When boron monoselenide (BSe) (No. 166) is calculated with optB88-vdW, the volume of the unit cell (hexagonal axes) is 199.3 Å³ and the number of formula units Z is 6.
When intermetallic NiOsAl2 (No. 123) is calculated with rSCAN, the volume of the unit cell is 50.64 Å³, the number of atoms in the cell is 4 and the volume per atom is 12.66 Å³.
When intermetallic ScLaPt2Al2 (No. 164) is calculated with hybrid DFT (HSE06), the volume of the unit cell is 120.9 Å³, the number of atoms in the cell is 6 and the volume per atom is 20.14 Å³.
We ran DFT-PBEsol on intermetallic MnPtCuNi5 (No. 47) and found that its unit-cell volume (8 atoms) is 91.04 Å³ and its volume per atom is 11.38 Å³.